Simulation summary

intermetallic CrRh5Pt6 (space group Immm)
functional: DFT (r2SCAN)
magnetization M: 0.08 μ_B/atom

CaF6Ge (space group Fm-3m), negative charge carriers (e⁻)
functional: r2SCAN + SOC
S at carrier concentration 1e+18 cm⁻³ and T = 600 K: -533 μV K⁻¹
S at carrier concentration 1e+19 cm⁻³ and T = 600 K: -336 μV K⁻¹
S at carrier concentration 1e+20 cm⁻³ and T = 600 K: -154 μV K⁻¹
S at carrier concentration 1e+21 cm⁻³ and T = 600 K: -42 μV K⁻¹

lanthanum rhodium palladium phosphide (LaRhPdP2) (space group P4/nmm)
functional: DFT (r2SCAN)
λ_dip (reflectance): 490 nm
reflectivity at the dip wavelength: 34 %

intermetallic TiCr2Ni9 (space group P4/mmm)
functional: DFT (r2SCAN)
intensity reflection coefficient at 450 nm: 65 %
intensity reflection coefficient at 550 nm: 67 %
intensity reflection coefficient at 633 nm: 65 %
intensity reflection coefficient at 650 nm: 64 %

intermetallic Y3Pt2Sn3 (space group Cmcm)
functional: DFT (r2SCAN)
shear modulus of elasticity: 49.0 GPa
modulus of elasticity: 126 GPa
Poisson's ratio ν: 0.29
ρ: 8.99 g/cm³
bulk modulus −V(∂P/∂V): 99.6 GPa
universal anisotropy index A^U: 0.14

Ca2CuZnO4 (space group P4/mmm)
functional: DFT-PBEsol
lowest zone-centre optic mode frequency (negative when imaginary): -109.0 cm-1

cesium silver niobium selenide (Cs2AgNbSe4) (space group Fddd)
functional: r2SCAN+rVV10
average Bader charge of Cs: 0.81 e
average Bader charge of Ag: 0.22 e
average Bader charge of Nb: 1.66 e
average Bader charge of Se: -0.87 e

Ba4CuAgAu2O8 (space group I4/mmm)
functional: DFT (r2SCAN)
lattice constant a: 5.547 Å
c-axis lattice parameter: 18.26 Å
ρ: 7.347 g/cm³
average distance from each atom to its closest neighbor: 2.156 Å
shortest Au–neighbor distance in the first coordination shell: 1.974 Å
first-shell Au bond distance (max.): 1.977 Å

barium aluminum germanide (Ba4AlGe3) (space group Pmm2)
functional: DFT (r2SCAN)
elastic stiffness C44: 17.1 GPa
elastic stiffness C55: 11.7 GPa
elastic stiffness C66: 35.1 GPa

intermetallic ScZr2Pd3 (space group P4/mmm)
functional: DFT (r2SCAN)
computed VBM–CBM gap: 0.00 eV

ferroelectric orthorhombic HfO2, vacancy-Zr pair (V(Hf)–Zr(Hf))
functional: PBE0
remark: the host may rearrange around Zr_Hf–v_Hf(-1); Zr_Hf–v_Hf can rearrange into a lower defect
(1-/2-) CTL above the VBM: 2.22 eV

η-AuSn4 (space group Ccce), +3% uniaxial strain along [100], other dimensions held
functional: MACE-MPA-0 (machine-learned potential)
strain energy: 4.814 meV/atom
uniaxial stress (+ tensile, − compressive): 1.881 GPa

WMoIrPt (space group Pmmm)
functional: PET-OMat-S (machine-learned potential)
lowest zone-centre optic mode frequency (negative when imaginary): 82.52 cm-1

cesium lanthanum copper selenide (CsLa2CuSe4) (space group Cmcm)
functional: r2SCAN+rVV10
occupied Cu 3d band centre relative to the VBM: -1.51 eV
electron occupation of the 4p subshell per selenium atom: 4.8
occupied Se 4p band centre relative to the VBM: -2.33 eV

Nb2BAs (space group P63/mmc)
functional: SevenNet-0 (machine-learned potential)
elastic modulus C44: 56.52 GPa
Poisson's ratio from the Hill-averaged bulk and shear moduli: 0.391
longitudinal wave speed cL in a polycrystal: 5.864 km s⁻¹
polycrystalline shear wave velocity: 2.485 km s⁻¹
Debye temperature from elastic constants: 337.3 K

NbPt2 (space group Immm), -0.8% biaxial strain in the (001) plane
functional: DFT (r2SCAN)
lowest zone-centre optic mode frequency (negative when imaginary): 108.5 cm-1